Simulation summary

Within r2SCAN, Zn$_2$GeSiAs$_4$ (I$\bar{4}$2m) is found to have a vibrational entropy (50 K) of 26.4 J/(mol K), a vibrational entropy (100 K) of 81.6 J/(mol K), a vibrational entropy (200 K) of 180.0 J/(mol K), a vibrational entropy (298 K) of 250.4 J/(mol K), a vibrational entropy (600 K) of 383.2 J/(mol K) and a vibrational entropy (1000 K) of 484.0 J/(mol K).
Within r2SCAN, Gd4Al4O11 (Pm) is found to have a vibrational entropy (50 K) of 21 J/(mol K), a vibrational entropy (100 K) of 80 J/(mol K), a vibrational entropy (200 K) of 217 J/(mol K), a vibrational entropy (298 K) of 342 J/(mol K), a vibrational entropy (600 K) of 623 J/(mol K) and a vibrational entropy (1000 K) of 853 J/(mol K).
ScWN$_3$ (P2$_1$/m) was studied in r2SCAN, where its vibrational entropy (50 K) equals 6.0 J/(mol K), its vibrational entropy (100 K) equals 21.0 J/(mol K), its vibrational entropy (200 K) equals 55.5 J/(mol K), its vibrational entropy (298 K) equals 87.0 J/(mol K), its vibrational entropy (600 K) equals 158.5 J/(mol K) and its vibrational entropy (1000 K) equals 218.0 J/(mol K).
Measurements on Al2Se3 (hexagonal) find a standard entropy of 154.8 J/(mol K) (298 K). Within r²SCAN+rVV10, aluminum selenide (Al$_2$Se$_3$) (P3m1) is found to have a vibrational entropy (50 K) of 15.5 J/(mol K), a vibrational entropy (100 K) of 49.5 J/(mol K), a vibrational entropy (200 K) of 109.5 J/(mol K), a vibrational entropy (298 K) of 152.5 J/(mol K), a vibrational entropy (600 K) of 235.0 J/(mol K) and a vibrational entropy (1000 K) of 298.0 J/(mol K).
BaRuCl$_6$ (C2/c) was studied in r²SCAN+rVV10, where its vibrational entropy (50 K) equals 42.4 J/(mol K), its vibrational entropy (100 K) equals 107.2 J/(mol K), its vibrational entropy (200 K) equals 211.2 J/(mol K), its vibrational entropy (298 K) equals 282.4 J/(mol K), its vibrational entropy (600 K) equals 416.8 J/(mol K) and its vibrational entropy (1000 K) equals 517.6 J/(mol K).
PdAlCrO$_6$ (P4$_2$nm) was studied in r2SCAN, where its vibrational entropy (50 K) equals 2.7 J/(mol K), its vibrational entropy (100 K) equals 16.2 J/(mol K), its vibrational entropy (200 K) equals 66.6 J/(mol K), its vibrational entropy (298 K) equals 118.8 J/(mol K), its vibrational entropy (600 K) equals 245.7 J/(mol K) and its vibrational entropy (1000 K) equals 353.7 J/(mol K).
Co20Al3B6 (Fm-3m) was studied in r2SCAN, where its vibrational entropy (50 K) equals 23 J/(mol K), its vibrational entropy (100 K) equals 136 J/(mol K), its vibrational entropy (200 K) equals 409 J/(mol K), its vibrational entropy (298 K) equals 632 J/(mol K), its vibrational entropy (600 K) equals 1090 J/(mol K) and its vibrational entropy (1000 K) equals 1450 J/(mol K).
K$_2$LiCdCl$_5$ (Cmc2$_1$) was studied in r²SCAN+rVV10, where its vibrational entropy (50 K) equals 45.9 J/(mol K), its vibrational entropy (100 K) equals 127.8 J/(mol K), its vibrational entropy (200 K) equals 251.1 J/(mol K), its vibrational entropy (298 K) equals 333.9 J/(mol K), its vibrational entropy (600 K) equals 486.0 J/(mol K) and its vibrational entropy (1000 K) equals 599.4 J/(mol K).
Sn(SeO3)2 (Pa-3) was studied in r2SCAN, where its vibrational entropy (50 K) equals 21.6 J/(mol K), its vibrational entropy (100 K) equals 61.2 J/(mol K), its vibrational entropy (200 K) equals 135.0 J/(mol K), its vibrational entropy (298 K) equals 195.3 J/(mol K), its vibrational entropy (600 K) equals 326.7 J/(mol K) and its vibrational entropy (1000 K) equals 434.7 J/(mol K).
Measurements on CaZn2 (Imma) find a standard entropy of 101.7 J/(mol K) (298 K). Within r2SCAN, CaZn$_2$ (P6$_3$/mmc) is found to have a vibrational entropy (50 K) of 12.9 J/(mol K), a vibrational entropy (100 K) of 42.6 J/(mol K), a vibrational entropy (200 K) of 86.7 J/(mol K), a vibrational entropy (298 K) of 115.2 J/(mol K), a vibrational entropy (600 K) of 166.5 J/(mol K) and a vibrational entropy (1000 K) of 204.3 J/(mol K).
WMoTe$_3$Se (P3m1) was studied in r²SCAN+rVV10, where its vibrational entropy (50 K) equals 22.8 J/(mol K), its vibrational entropy (100 K) equals 71.4 J/(mol K), its vibrational entropy (200 K) equals 152.4 J/(mol K), its vibrational entropy (298 K) equals 207.0 J/(mol K), its vibrational entropy (600 K) equals 308.4 J/(mol K) and its vibrational entropy (1000 K) equals 384.0 J/(mol K).
Zn3Mo2O9 (P21/m) was studied in r2SCAN, where its vibrational entropy (50 K) equals 34 J/(mol K), its vibrational entropy (100 K) equals 102 J/(mol K), its vibrational entropy (200 K) equals 230 J/(mol K), its vibrational entropy (298 K) equals 328 J/(mol K), its vibrational entropy (600 K) equals 535 J/(mol K) and its vibrational entropy (1000 K) equals 703 J/(mol K).
SrMg$_2$As$_2$ (P$\bar{3}$m1) was studied in r²SCAN+rVV10, where its vibrational entropy (50 K) equals 13.5 J/(mol K), its vibrational entropy (100 K) equals 50.5 J/(mol K), its vibrational entropy (200 K) equals 115.0 J/(mol K), its vibrational entropy (298 K) equals 160.0 J/(mol K), its vibrational entropy (600 K) equals 244.0 J/(mol K) and its vibrational entropy (1000 K) equals 307.0 J/(mol K).
Sm$_3$RuO$_7$ (Amm2) was studied in r2SCAN, where its vibrational entropy (50 K) equals 22 J/(mol K), its vibrational entropy (100 K) equals 69 J/(mol K), its vibrational entropy (200 K) equals 164 J/(mol K), its vibrational entropy (298 K) equals 243 J/(mol K), its vibrational entropy (600 K) equals 412 J/(mol K) and its vibrational entropy (1000 K) equals 547 J/(mol K).
When Na2S2O3 (P21/c) is measured, the standard entropy is 155 J/(mol K) (298 K). Na2S2O3 (P21/c) was studied in r2SCAN, where its vibrational entropy (50 K) equals 16.1 J/(mol K), its vibrational entropy (100 K) equals 53.9 J/(mol K), its vibrational entropy (200 K) equals 119.0 J/(mol K), its vibrational entropy (298 K) equals 167.3 J/(mol K), its vibrational entropy (600 K) equals 269.5 J/(mol K) and its vibrational entropy (1000 K) equals 352.8 J/(mol K).
RbBi(SCN)$_4$ (P2$_1$2$_1$2) was studied in r2SCAN, where its vibrational entropy (50 K) equals 69 J/(mol K), its vibrational entropy (100 K) equals 162 J/(mol K), its vibrational entropy (200 K) equals 297 J/(mol K), its vibrational entropy (298 K) equals 395 J/(mol K), its vibrational entropy (600 K) equals 592 J/(mol K) and its vibrational entropy (1000 K) equals 753 J/(mol K).